Simulation summary

Zr₆CN₂ (P3̄1m, trigonal) by DFT-r2SCAN => D(E_F) 0.50 per eV per atom
Mn₂CuSnGe (Pmma, orthorhombic) by DFT-r2SCAN => D(E_F) 0.40 per eV per atom
La₂Ag₄ZnGa₃ (P4̄m2, tetragonal) by DFT-r2SCAN => D(E_F) 0.64 per eV per atom
HfZn2Al5 (C2/m) by DFT-r2SCAN => D(E_F) 0.31 per eV per atom
V₆RuGa (Pm3̄, cubic) by DFT-r2SCAN => D(E_F) 0.83 per eV per atom
Sc₂Mg₃Ru (P4/mmm, tetragonal) by DFT-r2SCAN => D(E_F) 0.41 per eV per atom
Nb₂NiPd₉ (P4/mmm, tetragonal) by DFT-r2SCAN => D(E_F) 0.37 per eV per atom
ThPt₂Ge₂ (P4/nmm, tetragonal) by DFT-r2SCAN => D(E_F) 0.34 per eV per atom